Simulation summary

* B2 NiTi in Pm$\bar{3}$m: DFT (PBEsol) cell volume 26.13 Å³, number of formula units Z 1
* Nb$_{8}$Au intermetallic in I4/mmm: HSE06 hybrid DFT volume of the unit cell (Z = 2) 319.5 Å³, volume per atom 17.75 Å³
* SiGe in I-4m2: PET-OMAD-S (machine-learned potential) unit cell volume 255.2 Å³, number of formula units Z 6, volume per atom 21.27 Å³
* Cu9Al27As18TeSe17 in Pmm2: r²SCANh conventional cell volume 1608 Å³, number of formula units Z 1, volume per atom 22.33 Å³
* bismuth indium sulfide (Bi$_{3}$InS$_{6}$) in P2$_{1}$/m: r2SCAN meta-GGA unit cell volume 535.8 Å³, number of formula units Z 2, volume per atom 26.79 Å³
* Cs2BaCd2Te4 in C2/m: SevenNet-0 (machine-learned potential) volume of the unit cell 793.7 Å³, number of atoms in the cell 18
* lanthanum yttrium aluminum oxide (La$_{2}$YAlO$_{6}$) in P4/mmm: r2SCAN meta-GGA unit cell volume 134.0 Å³, number of formula units Z 1
* potassium uranate in Pbam: r2SCAN meta-GGA unit cell volume (14 atoms) 242.9 Å³
* yttrium palladium silicide (YPd$_{2}$Si$_{2}$) in I4/mmm: DFT-LDA conventional cell volume 162.6 Å³, number of atoms in the cell 10
* FeNi$_{3}$Pd$_{2}$ intermetallic in C2/m: r2SCAN meta-GGA cell volume V (24 atoms) 299.0 Å³
* lanthanum metaborate in P6$_{3}$: r2SCAN meta-GGA cell volume 181.0 Å³, number of atoms in the cell 20
* AgSc2PTe2 in R3m: r²SCAN+rVV10 unit cell volume (hexagonal axes, Z = 3) 444.1 Å³
* inverse spinel zinc orthostannate in Imma: rigid-ion Morse (force field) conventional cell volume (Z = 4) 316.4 Å³
* Mg$_{2}$VRh$_{4}$Al intermetallic in Fd$\bar{3}$m: DFT (PBEsol) unit cell volume 1755 Å³, number of atoms in the cell 128
* delta-hafnium nitride: DFT-LDA unit cell volume (Z = 4) 89.11 Å³, volume per atom 11.14 Å³
* bismuth ferrite in R3c: r2SCAN meta-GGA (remark: not the ground state; doubtful) conventional cell volume (hexagonal axes, Z = 6) 380.5 Å³, volume per atom 12.68 Å³